Within DFT (r2SCAN), Y3Cu4Si4 [Immm] is found to have a nearest neighbours (Cu–Si) of 2.28 Å, a nearest neighbours (Y–Si) of 3.02 Å and a nearest neighbours (Y–Cu) of 3.03 Å. Within DFT (r2SCAN), K2PuHfS4 [P2/m] is found to have a nearest neighbours (Hf–S) of 2.58 Å, a nearest neighbours (Pu–S) of 2.80 Å and a nearest neighbours (K–S) of 3.08 Å. Within r²SCAN+rVV10, NaAuSnTe2 [P2/c] is found to have a nearest neighbours (Au–Te) of 2.65 Å, a nearest neighbours (Au–Sn) of 2.76 Å and a nearest neighbours (Na–Te) of 3.24 Å. Cs2Sr2BiP [P4mm] was studied in r²SCAN+rVV10, where its nearest neighbours (Sr–P) equals 3.08 Å, its nearest neighbours (Sr–Bi) equals 3.34 Å, its nearest neighbours (Cs–Bi) equals 3.69 Å and its nearest neighbours (Cs–P) equals 3.75 Å. WCoRuIr [Pmmm] was studied in DFT (r2SCAN), where its nearest neighbours (Co–Ir) equals 2.65 Å and its nearest neighbours (W–Ru) equals 2.65 Å. Within r²SCAN+rVV10, CsRbTl2Br8 [I-4] is found to have a nearest neighbours (Tl–Br) of 2.60 Å, a nearest neighbours (Rb–Br) of 3.47 Å and a nearest neighbours (Cs–Br) of 3.56 Å. Within DFT (r2SCAN), A-site-ordered perovskite YCu3Mn4O12 is found to have a nearest neighbours (Mn–O) of 1.91 Å, a nearest neighbours (Cu–O) of 1.95 Å and a nearest neighbours (Y–O) of 2.51 Å. La5Sn3 [P6_3/mcm] was studied in DFT (r2SCAN), where its nearest neighbours (La–Sn) equals 3.27 Å. Within DFT (r2SCAN), Y2Pd3Ag4 [C2/m] is found to have a nearest neighbours (Pd–Ag) of 2.82 Å, a nearest neighbours (Y–Pd) of 2.85 Å and a nearest neighbours (Ag–Ag) of 2.87 Å. Li2Mn3SbO8 [P-1] was studied in r²SCAN+U, where its nearest neighbours (Li–O) equals 1.91 Å, its nearest neighbours (Mn–O) equals 1.91 Å and its nearest neighbours (Sb–O) equals 1.94 Å. Within r²SCAN+rVV10, C19H16O [Cc] is found to have a nearest neighbours (C–H) of 1.08 Å, a nearest neighbours (C–O) of 1.22 Å and a nearest neighbours (C–C) of 1.35 Å. Sr2CoO4 [P21/c] was studied in r²SCAN+U, where its nearest neighbours (Co–O) equals 1.76 Å and its nearest neighbours (Sr–O) equals 2.42 Å. Within DFT (r2SCAN), Ca2Ir4ZnGa3 [P-4m2] is found to have a nearest neighbours (Ir–Ga) of 2.45 Å, a nearest neighbours (Ir–Zn) of 2.49 Å and a nearest neighbours (Ca–Ga) of 3.20 Å. Within r²SCAN+rVV10, CsRbAu4P2 [I-4m2] is found to have a nearest neighbours (Au–P) of 2.33 Å, a nearest neighbours (Rb–Au) of 3.76 Å and a nearest neighbours (Cs–Au) of 3.78 Å. Within DFT (r2SCAN), Nd3Co3Ga [Cmcm] is found to have a nearest neighbours (Co–Co) of 2.31 Å, a nearest neighbours (Co–Ga) of 2.50 Å and a nearest neighbours (Nd–Co) of 2.87 Å. K8NbPbAs5 [C2/c] was studied in r²SCAN+rVV10, where its nearest neighbours (Nb–As) equals 2.46 Å, its nearest neighbours (Pb–As) equals 2.71 Å and its nearest neighbours (K–As) equals 3.21 Å. RbNa2NpI6 [R3] was studied in r²SCAN+rVV10, where its nearest neighbours (Np–I) equals 3.13 Å, its nearest neighbours (Na–I) equals 3.15 Å and its nearest neighbours (Rb–I) equals 3.52 Å. Within DFT (r2SCAN), Na5HfAs3 [P21/c] is found to have a nearest neighbours (Hf–As) of 2.56 Å and a nearest neighbours (Na–As) of 2.93 Å. CuAg4Ga7 [P-3m1] was studied in DFT (r2SCAN), where its nearest neighbours (Cu–Ga) equals 2.56 Å, its nearest neighbours (Ga–Ga) equals 2.77 Å and its nearest neighbours (Ag–Ga) equals 2.78 Å. Within r²SCAN+rVV10, Ba2PdAs2 [C2/m] is found to have a nearest neighbours (Pd–As) of 2.50 Å and a nearest neighbours (Ba–As) of 3.34 Å. Within DFT (r2SCAN), AgInCr2O8·2H2O [P-1] is found to have a nearest neighbours (O–H) of 0.98 Å, a nearest neighbours (Cr–O) of 1.60 Å, a nearest neighbours (In–O) of 2.13 Å and a nearest neighbours (Ag–O) of 2.31 Å. ScHfZr4 [Immm] was studied in DFT (r2SCAN), where its nearest neighbours (Zr–Zr) equals 2.88 Å and its nearest neighbours (Sc–Hf) equals 3.15 Å. Na3Li3CoCl8 [R-3m] was studied in r²SCAN+U, where its nearest neighbours (Co–Cl) equals 2.48 Å, its nearest neighbours (Li–Cl) equals 2.59 Å and its nearest neighbours (Na–Cl) equals 2.75 Å. ScFe4Ga [F-43m] was studied in DFT (r2SCAN), where its nearest neighbours (Fe–Fe) equals 2.44 Å, its nearest neighbours (Fe–Ga) equals 2.87 Å and its nearest neighbours (Sc–Fe) equals 2.87 Å.